First-principles data

* Mo2Co2BeSi (130) in Cmcm, No. 63: r2SCAN meta-GGA (remark: on (130), next to Be, Co and Mo) energy of dissociatively adsorbed N2 with adjacent fragments, using the r²SCAN functional -3.16 eV
* BaIr2As2 in C2/c, No. 15: r2SCAN meta-GGA Ba-site Vzz -4.91 ×10²¹ V/m², Ba-site field-gradient asymmetry parameter 0.46, unsigned quadrupole coupling constant (QCC) of Ba 28.0 MHz, maximum barium nuclear quadrupole resonance (NQR) frequency 14.5 MHz, As-site Vzz -7.29 ×10²¹ V/m², As-site field-gradient asymmetry parameter 0.73
* NiIn2 in Fm-3m, No. 225: WC lowest Γ-point phonon frequency excluding acoustic modes (imaginary reported as negative) 145.0 cm⁻¹
* Ga2GeTe in I-42d, No. 122: the study of doping limits (r2SCAN, against HSE06's band edges) CBM energy minus n-type Fermi-level pinning energy 0.28 eV, p-type Fermi-level pinning energy above the valence-band maximum -0.15 eV, doping limit (lesser of n-type and p-type) -0.15 eV
* boron sulfide-I: PBE0 formation energy -0.5 eV/atom; vs lab value: formation enthalpy -252.3 kJ/mol (monoclinic, 298 K)
* MnSO3·3H2O in P2_12_12_1, No. 19: r2SCAN+U+rVV10 shifted to the HSE06 gap na(589 nm) 1.66, real part of the refractive index for E ∥ b at 589 nm 1.61, nc(589 nm) 1.64; vs lab value: MnSO3(H2O)3 (gravegliaite, Pnma): refractive index 1.59 (single crystal, at 589 nm, least principal value), refractive index 1.596 (single crystal, at 589 nm, middle principal value)
* Ta4MoC4 in I4/m: r2SCAN meta-GGA intermediate principal plasma energy normalized to the largest 1, solar absorptance αs (flat surface) 43 %, daylight transmittance at a film thickness of 10 nm 21 %, −ε1/ε2 at 633 nm 0.00, reflectance (633 nm) 55 %, polarised reflectance contrast ΔR at 633 nm 6 points
* Mg2Cu4Zn3 in C2/m: r2SCAN meta-GGA intraband plasma frequency 7.88 eV, rms electron group velocity at EF 11.6 ×10⁵ m/s, interconnect figure of merit ρλ 9.45 ×10⁻¹⁶ Ω m², smallest principal plasma frequency 7.43 eV, largest intraband plasma frequency 8.24 eV, resistivity scaling figure of merit ρλ for the best axis 8.67 ×10⁻¹⁶ Ω m²